r2SCAN gives Ga2AlP2Sb [Cm, monoclinic] a mean atomic volume of 22.9 Å³/atom.
r²SCAN + spin-orbit coupling gives electron transport in PbCdO3 [Pnma, orthorhombic] (remark: The undoped crystal's own electrons and holes change the coefficient by 10 μV/K or more up to 10¹⁸ per cm³ at 300 K, up to 10¹⁹ at 600 K and up to 10¹⁹ at 900 K, and the second set's often at heavier doping and lower temperature too. Those values hang on the gap, and on giving electrons and holes the same relaxation time. r2SCAN usually makes a gap too narrow) a maximum S²σ/τ at 900 K for abs(S) ≥ 100 μV/K of 6.0 ×10¹⁰ W/(m K² s).
r²SCAN shifted to the HSE06 gap gives BaBeTh2N4 [Cmcm] a refractive index for 589 nm light polarised parallel to the a-axis of 2.77, a refractive index nb at 589 nm of 2.69 and a RI at 589 nm (along c) of 2.65.
r2SCAN gives AlPS2Se2 [C2, monoclinic] an average electron effective mass of 0.73 m_0.
r²SCAN with HSE06 band edges gives Mg_Cu in Cu2HfSe3 [C2/m, monoclinic] (4i position, fractional coordinates 0.04, 0, 0.16) a transition level ε(+1/0) measured from the VBM of 1.21 eV and a donor ionization energy (+1/0) of 0.06 eV.
PBEsol predicts that Ru2CuAl3 [P4/mmm] has a lowest optical phonon frequency at Γ (imaginary shown as negative) of 118.3 cm^-1.
PBEsol+SOC predicts that RhAgP2O8 [C2/m, monoclinic] (+3% (001) biaxial strain) has a near-Fermi-level density of states (DOS, window half-width ≈ 0.4 eV) of 0.530 states/eV per atom and a largest single-site spin moment (m_max) of 0.039 Bohr magnetons.
optB86b-vdW gives Ag12Ga3Sn [P4/mmm] (remark: doubtful: the k-mesh, or the interpolation on it, may be too coarse) a near-Fermi-level density of states (DOS, window half-width ≈ 0.4 eV) of 0.350 states/eV per atom.
r²SCAN+rVV10 and r²SCAN predicts that CaMg2SbAs [P3m1, trigonal] has a dimensionless Fröhlich coupling strength for electrons of 0.763, a polaron binding energy E_pol (electron) of 23 meV, an electron polaron effective mass of 0.43 m_0, a Fröhlich coupling constant α for holes of 0.730, a binding energy E_pol of a hole polaron of 22 meV and a polaron-renormalised hole mass of 0.56 m_0.
vdW-DF2 gives AgInSe2 [P42/m] (+1% uniaxial strain along [100]) an average electron effective mass of 0.40 m_0.
r2SCAN gives La2Mg4PtCu [Amm2, orthorhombic] an incompressibility of 56 GPa.
r2SCAN predicts that Sc3In2N5 [Immm] has a formation energy per atom of -1.25 eV/atom.